## FeSc4Te (C2/c, no. 15), (001) surface plane, 10.1 Å film
PBEsol results
electron work function: 3.22 eV